[VASP (tuned hybrid, single points)] hole in corundum-structured Al2O3 under strains of +1% and 0%: self-trapping energy = 0.781 eV, hopping barrier = 0.299 eV, optical depth = 2.83 eV